DFT results

Compound  Symmetry  Functional  E_hull [meV/atom]  Cohesion energy [eV per atom]  Density of states at the Fermi level [per eV per atom]  Bare linear specific-heat coefficient γb [mJ/(mol K²)]  Theoretical density [g cm⁻³]  experiment
MnP4 (manganese tetraphosphide)  C2/c  r²SCAN  10  3.69  0.11  1.35  3.98  MnP4 (monoclinic, eight-layer stacking variant, C2/c): density = 4.09 g/cm³ (directly measured density)